Computed values

compound & space group & case & functional & remark & conduction band minimum below the vacuum level [eV] & expt. \\
\hline
orthorhombic CrCoSi(101) & Pnma & outermost layer CrSi, subsurface Cr, from the bulk band edges & HSE06 & - & 3.65 & - \\
BeS & P42/mnm & (100) surface, ending in Be over S, from the bulk band edges & HSE06 & - & 2.84 & - \\
monoclinic lithium fluorosulfonate & C2/m & 2D sheet, number of layers: 2 & LDA & - & 2.29 & - \\
MgHgZnS3 & Imm2 & (010) surface, 4.0 Å film & HSE06 & - & 3.51 & - \\
full-Heusler Fe2TiSi(111) & - & outermost layer Ti, subsurface Fe, from the bulk band edges & HSE06 & - & 1.47 & - \\
GdCuO2 & P63/mmc & (10-10) surface, ending in CuO2 over 2 Gd, from the bulk band edges & r²SCAN & - & 2.19 & - \\
orthorhombic PrSiP3(100) & Pna21 & outermost layer 2 P, subsurface Si, from the bulk band edges & r²SCAN & 4f levels left out & 4.21 & - \\
orthorhombic tantala(110) & Pmmn & outermost layer O, subsurface TaO, from the bulk band edges & HSE06 & - & 3.81 & Ta2O5 (phase not stated): surface electron affinity 3.3 eV \\
rhombohedral MnSnF6(10-14) & R-3 & outermost layer F, subsurface F, from the bulk band edges & r2SCAN+U & - & 5.12 & - \\
hexagonal GST-147(0001) & P-3m1 & outermost layer Te, subsurface Sb, Te and Ge, from the bulk band edges & r2SCAN+rVV10 & - & 4.25 & - \\
CaGa4O7 & C2/c & (100) surface, ending in half a plane of CaO over 2 O, from the bulk band edges & r²SCAN & - & 3.06 & - \\
orthorhombic Cd3Zn2TeSe4(100) & Imm2 & outermost layer Cd3Zn2TeSe4, subsurface Cd3Zn2TeSe4, from the bulk band edges & r2SCAN+rVV10 & - & 4.60 & - \\
orthorhombic Al2(B3O7)(OH) & Pnma & (100) facet, outermost layer H (out of O3H), subsurface O, 2 Al, 2 O, 3 O (out of O3H) and 2 O, from the bulk band edges & HSE06 & - & 0.92 & - \\
Tl2CS3 & C2/c & (11-1) surface, ending in S over TlS, from the bulk band edges & HSE06 & - & 3.51 & - \\
orthorhombic BaLaAgTe3(130) & Cmcm & outermost layer Ag, subsurface BaTe, from the bulk band edges & HSE06 & - & 3.00 & - \\
sulvanite-type copper vanadium telluride(100) & - & outermost layer half a layer of Cu, subsurface 2 Te, from the bulk band edges & r2SCAN+rVV10 & - & 3.67 & - \\